Computed values

Formula	Symmetry	Method	Remark	Result
CuH2OCl	Pmma	HSE	doubtful: it relaxed to a cell whose proportions differ from the given one's by over 8%	mean atomic volume 12.0 Å3/atom
TaBiBa2O6	R-3	GGA-PBEsol	-	ΔHf -2.59 eV/atom